Crystal  Symmetry  Theory  Result
Bi2ClLuO4  P4/mmm, No. 123  r2SCAN+D4  volume of the conventional unit cell (Z = 1) 129.7 Å³
CoPtW  Imm2, No. 44  PET-OMat-S (machine-learned potential)  volume of the conventional unit cell (Z = 2) 83.81 Å³; volume per atom 13.97 Å³